Simulation summary

YCo2Si2 in I4/mmm by r2SCAN → mean phonon frequency (Y) 155 cm-1, mean phonon frequency (Co) 239 cm-1, mean phonon frequency (Si) 346 cm-1
NiRhCuIn in F-43m, No. 216 by r2SCAN → elastic constant (C11) 206 GPa, elastic constant (C12) 158 GPa, elastic constant (C44) 90.5 GPa
Ti3Fe4Zn in P4/mmm, No. 123 by r²SCAN + SOC → magnetic anisotropy constant 0.55 MJ/m³, magnetic anisotropy energy 0.092 meV per magnetic atom, magnetic anisotropy field 2.9 T, magnetic hardness parameter 1.72, bound on the energy product 47 kJ/m³, spin magnetisation 0.48 T
BaLa2W6Si6C3 in P4/mmm, No. 123 by r²SCAN, with faces that a learned potential relaxed and DFT didn't → formation energy of a 5 nm particle, from slabs that a learned potential relaxed and DFT didn't -0.093 eV per atom
anatase (titania), hydrogen interstitial defect by HSE06 (remark: shallow levels aren't counted) → only stable charge 1 e
AgInSnSe4 in I-4, share: 13 by PBE0 with 13% exact exchange → band gap by PBE0 with 13% exact exchange 1.44 eV; vs measured: AgInSnSe4 (tetragonal): band gap = 0.94 eV
Ti2SnP in P6_3/mmc, No. 194 by r²SCAN-L → energy of formation -0.79 eV/atom
Ti5AlSb2 in I4/mcm, (001) surface by r2SCAN → work function 3.66 eV
Cs2DyCl5 in Pnma, No. 62 by r²SCAN+rVV10 (remark: has imaginary modes; without LO-TO splitting) → top optical phonon 300 cm-1
Nb2RhIrGe2 in Pm, No. 6 by r2SCAN → energy above hull 3 meV/atom, cohesive energy 6.23 eV/atom, density 9.81 g/cm³, formation energy with spin-orbit coupling -0.694 eV/atom
amorphous Al79Ti14La7 oxide by r²SCAN+rVV10 (remark: a learned potential made the glass) → mean Born charge (Al) 2.86 e, mean Born charge (La) 4.04 e, mean Born charge (O) -2.00 e, mean Born charge (Ti) 4.27 e
Ca2RhIr3Sn4 in P-4m2, neutral Ir vacancy (4-fold site), 30-atom cell, from the pure elements by MACE-MPA-0 (machine-learned potential) → defect formation energy 0.45 eV
Sc4SnSbO in Cmcm, No. 63 by r2SCAN → mean interband ε2 from 800 to 2500 nm 21
Ba2Ca2SbBiSe in I4mm by r2SCAN → energy of formation -1.49 eV/atom
CaAgPaS4 in Imma by r²SCAN+rVV10 → energy above hull 40 meV/atom, cohesive energy 5.10 eV/atom, density 4.76 g/cm³, formation energy with spin-orbit coupling -1.603 eV/atom
GeO2 (10-11) [P3_121]/LuN (100) [Fm-3m] by r²SCAN+rVV10 → shortest distance across 1.90 Å
Rb2YBiSe4 in P2/m, No. 10 by r²SCAN+rVV10 → highest phonon frequency 212 cm-1, highest longitudinal phonon frequency at gamma 212 cm-1, mean phonon frequency 109 cm-1, Debye temperature of the mean phonon frequency 208 K, widest phonon gap 0 cm-1, zero point energy 20.2 meV/atom
C16H16N2Te4 in P-1 by HSE06+D3(BJ) → calculated band gap 1.22 eV
Ag2InAlTe4 in I-4, electrons by r²SCAN + SOC → highest power factor over relaxation time (with a coefficient of at least 100 microvolt per K, 300 K) 1.3 ×10¹⁰ W/(m K² s), highest power factor over relaxation time (with a coefficient of at least 100 microvolt per K, 600 K) 7.3 ×10¹⁰ W/(m K² s)
SmPd2Ga in Pnma, No. 62 by r2SCAN → nearest neighbours (Pd–Ga) 2.54 Å, nearest neighbours (Sm–Ga) 3.05 Å
LiTaO3 (lithium metatantalate) in P-1, No. 2, at 300 kelvin by r2SCAN → cubic forces at classical thermal displacements percent of harmonic 14, four phonon percent of heat carrying phonons scattering 7, tunnelling percent of conductivity 6
Ca3Ni2 in R-3, No. 148 by r2SCAN → plasma frequency 2.22 eV, rms Fermi velocity 3.17 ×10⁵ m/s, resistivity times mean free path 33.3 ×10⁻¹⁶ Ω m², lowest plasma frequency 1.90 eV, highest plasma frequency 2.75 eV, resistivity times mean free path along best axis 23.3 ×10⁻¹⁶ Ω m²
scheelite-type silver pertechnetate by GW (G₀W₀@r²SCAN) → calculated band gap 3.04 eV
MgV2O6 (magnesium metavanadate) in C2/c, No. 15 by r2SCAN → mean electron mass 5.90 m_e
Ge25Se64Si11 glass by r²SCAN+rVV10 (remark: a learned potential made the glass) → harmonic heat capacity (100 K) 0.220 J/(g K), harmonic heat capacity (150 K) 0.269 J/(g K), harmonic heat capacity (200 K) 0.296 J/(g K), harmonic heat capacity (250 K) 0.311 J/(g K), harmonic heat capacity (300 K) 0.321 J/(g K), harmonic heat capacity (400 K) 0.332 J/(g K)
C8H5F3OS in P21/c by r²SCAN+rVV10 → electrons per atom (filled shells, C 2p) 2.6, band centre from the valence band top (filled shells, C 2p) -4.35 eV, electrons per atom (filled shells, H 1s) 0.7, band centre from the valence band top (filled shells, H 1s) -4.96 eV, electrons per atom (filled shells, O 2p) 4.5, band centre from the valence band top (filled shells, O 2p) -3.59 eV
LaB4C4 in P-6m2, No. 187, (0001) in-plane biaxial strain of +2.4% by HSE06 → density of states within about 0.2 eV of the Fermi level 0.292 states/eV per atom
TiNbSn4 in I4/mcm by r2SCAN → mean Bader charge (Ti) 1.14 e, mean Bader charge (Nb) 0.46 e, mean Bader charge (Sn) -0.40 e
SrPb3Se4 in I4/mmm, No. 139 by HSE06 → calculated least direct gap 1.10 eV, calculated band gap with spin-orbit coupling 0.34 eV, calculated least direct gap with spin-orbit coupling 0.34 eV
Y2MgTe4 in C2/m by HSE06 + SOC → undoped Seebeck coefficient (900 K) -36 μV/K
EuCuAs in P6_3/mmc, No. 194 by r2SCAN → mean on site force constant (Eu) 75 N/m, mean on site force constant (Cu) 84 N/m, mean on site force constant (As) 120 N/m
Ca2LaY in P4mm, No. 99 by r2SCAN → permittivity at 633 nm (ε1) -7.7, permittivity at 633 nm (ε2) 14